Calculated properties

We ran r2SCAN, of the electrons alone, at long wavelengths on cubic IrAsSe in P2₁3, cubic and found that its optical anisotropy Δn is 0.000 and its index of refraction (n) is 3.887.
We ran r2SCAN, of the electrons alone on monoclinic Ge₃TeI₂Br₂ in C2, monoclinic and found that its optical anisotropy Δn is 0.865 and its index of refraction (n) is 2.905.
When rhombohedral MgCs₄Ge₃Cl₁₂ in R3m, rhombohedral is calculated with r2SCAN, of the electrons alone, at long wavelengths, the optical anisotropy Δn is 0.037 and the index of refraction (n) is 2.011.
We ran r2SCAN, of the electrons alone, at long wavelengths on rhombohedral MoUO₆ in R3, rhombohedral and found that its optical anisotropy Δn is 0.121 and its index of refraction (n) is 2.744.